Q: What does r²SCAN give for Ba8AgGa2 (C2/m)?
A: The 44 component of the elastic stiffness tensor in Voigt notation is 11.4 GPa, the 55 component of the elastic stiffness tensor in Voigt notation is 6.5 GPa, the 66 component of the elastic stiffness tensor in Voigt notation is 11.9 GPa, the 15 component of the elastic stiffness tensor in Voigt notation is -1.8 GPa, the 25 component of the elastic stiffness tensor in Voigt notation is -0.6 GPa and the 35 component of the elastic stiffness tensor in Voigt notation is -2.0 GPa.

Task: estimate the the study of adsorption in HSE06+D4 (starting from r2SCAN's structures) result for the ε1-Cu3Ge (001) surface (Pmmn).
Answer: hydrogen adsorption energy E_ads at the HSE06-D4 level -0.28 eV, sulfur adsorption energy E_ads at the HSE06-D4 level -0.95 eV and HSE06-D4 adsorption energy of H relative to that of S 0.67 eV

Task: estimate the r2SCAN+rVV10 with HSE06 band edges result for P4/nmm SnO(001)/P63/mmc SrAgP(10-10).
Answer: VBO (SnO − SrAgP) -0.64 eV and CBO (SnO − SrAgP) -1.34 eV

Q: What does r²SCAN give for Zr3Co (Pnma)?
A: The unscreened intraband plasma energy is 2.14 eV, the smallest eigenvalue of the unscreened plasma frequency tensor is 2.04 eV, the energy of the lowest plasmon mode is 16.65 eV, the −ε1/ε2 at 633 nm is 0.05, the solar absorptivity of the opaque material is 39 % and the visible light transmission (VLT) through a 10 nm film is 18 %.

Q: What does AMSET without the carriers' screening of phonons (r2SCAN's bands fitted to HSE06's, with spin-orbit coupling) give for ScAlCO (R-3m) (temperature: 300, bands: hse06, carriers: electrons, doping: 19)?
A: The n-type Seebeck coefficient S (10¹⁹ cm⁻³, 300 K, AMSET) is -306 μV K⁻¹, the (S²σ)_max (n-type, T = 300 K, AMSET) is 19.5 μW/(cm K²), the maximum n-type power factor along the best axis at 300 K (AMSET) is 27.3 μW/(cm K²), the best-to-worst-axis S²σ ratio at 300 K from AMSET, at the electron concentration that maximizes the best-axis S²σ is 7.0 and the peak n-type ZT at 300 K with an assumed lattice thermal conductivity is 0.52.

Task: estimate the HSE06 result for substitutional Ga on the Hf site next to substitutional Ga on the Hf site in ordered Hf0.5Zr0.5O2 (Pc) (chemically ordered alloy) (remark: the host may rearrange around Ga_Hf–Ga_Hf(+1); a lower state of Ga_Hf–Ga_Hf(+1) may be missing).
Answer: total magnetization for charge state q = +1 1 Bohr magnetons

Task: estimate the r²SCAN result for Mg2In6Ga (C2/m).
Answer: R(450 nm) 90 %, R(550 nm) 90 %, R(633 nm) 90 % and R(650 nm) 90 %

Q: What does mBEEF give for SnHfO3 (P21/m) (remark: doubtful)?
A: The me* is 1.07 m_e.

Q: What does r²SCAN give for Sr4Pt2Cu (R-3m) (remark: metallic, and in good metals electrons carry most of the heat)?
A: The B/G ratio is 2.37, the speed of longitudinal sound waves is 3.06 km/s, the vt is 1.59 km/s, the vm is 1.78 km/s, the ΘD is 174 K and the amorphous limit of the lattice thermal conductivity is 0.37 W m⁻¹ K⁻¹.

Task: estimate the rVV10 result for HfTi2Se6 (P-31m).
Answer: V/N 23.6 A^3/atom

Task: estimate the GGA-PBEsol result for ScZrRuFe (F-43m) (-1.5% biaxial strain in the (001) plane) (remark: without LO-TO splitting).
Answer: top zone-centre optical mode 276 cm^-1

Q: What does r²SCAN give for Ca2MgRuO6 (P21/c)?
A: The K0 is 148 GPa.

Task: estimate the GAM result for TaMnCoAl (F-43m) (+2.4% equibiaxial strain in (110)).
Answer: V/N 13.4 A^3/atom

Task: estimate the BEEF-vdW result for V3WNi3Si5 (R3m).
Answer: average DOS within approximately ±0.4 eV of the Fermi level 0.709 states/eV per atom, spin polarization near EF -0.04 % and maximum site-projected spin moment 0.480 Bohr magnetons

Q: What does r²SCAN give for Sr2BN2H (Pnma)?
A: The boron 2p occupation number per atom is 1.6, the centroid of the occupied B 2p PDOS (E_VBM = 0) is -2.96 eV, the nitrogen 2p occupation number per atom is 4.4, the centroid of the occupied N 2p PDOS (E_VBM = 0) is -2.12 eV, the hydrogen 1s occupation number per atom is 1.6 and the centroid of the occupied H 1s PDOS (E_VBM = 0) is -1.74 eV.

Q: What does r2SCAN+rVV10 with HSE06 band edges give for Fm-3m NbN(100)/R3m InGaZnO4(11-20) (remark: this method failed a lab check: a barrier's change between two metals on one substrate)?
A: The ΦBn is -0.133 eV and the ΦBp is 3.12 eV.

Q: What does r2SCAN+rVV10 give for SbF3 (P4/nmm)?
A: The E above hull is 94 meV atom⁻¹, the cohesive energy of the solid is 3.78 eV/atom, the crystallographic density Dx is 3.31 g/cm^3 and the heat of formation with spin-orbit effects included is -2.404 eV/atom.
In the lab, SbF3 (Ama2) shows a cohesive energy of 3.66 eV per atom (heats of formation), a density of 4.38 g/cm³ and a formation enthalpy of -216.6 kcal/mol (298 K).

Q: What does r²SCAN give for Cs3VO4 (Imm2) (remark: doubtful)?
A: The mh* (harmonic average over directions) is 4.363 m_e.

Q: What does r²SCAN give for NaSr3Be3(BO3)3F4 (R3m)?
A: The electron–LO-phonon coupling constant αe is 3.61, the polaron binding energy E_pol (electron) is 195 meV, the electron effective mass including polaronic renormalisation is 1.2 m_e, the hole Fröhlich coupling constant is 6.98 and the average energy of the polar longitudinal-optic modes is 51 meV.

Q: What does r2SCAN + SOC give for positive charge carriers (holes) in svyatoslavite (CaAl2Si2O8) (remark: The holes are so heavy that they may hop rather than move in bands, which the calculation assumes)?
A: The thermopower S with 1e+18 carriers/cm³ at 600 K is 762 μV K⁻¹, the thermopower S with 1e+19 carriers/cm³ at 600 K is 563 μV K⁻¹, the thermopower S with 1e+20 carriers/cm³ at 600 K is 365 μV K⁻¹ and the thermopower S with 1e+21 carriers/cm³ at 600 K is 171 μV K⁻¹.

Task: estimate the r2SCAN+rVV10 result for La6BiAs2S3 (C2/m).
Answer: ΔHf -2.04 eV/atom

Task: estimate the r²SCAN result for Sc4Ru2LiCu (P4/nmm) ((2,2) superlattice).
Answer: V/N 16.9 A^3/atom

Task: estimate the r2SCAN+U result for Ni2FeF7 (P4/mmm).
Answer: largest atom-resolved magnetic moment 4.04 Bohr magnetons, spontaneous magnetization 0.00 T and E(lowest non-FM order) − E(FM) -55 meV per magnetic atom

Task: estimate the HSE06 result for TaRh2Zn (P4/mmm).
Answer: C13 173.5 GPa, C33 235.2 GPa, C44 67.30 GPa, VRH Poisson's ratio 0.376, isotropic aggregate VP 4.498 km/s and transverse wave speed cT in a polycrystalline solid 2.007 km/s